* Ta₅VMo₆ (Immm): r2SCAN mean atomic volume 16.3 Å3/atom
* KSbF6 (Fm-3m): r2SCAN mean atomic volume 23.2 Å3/atom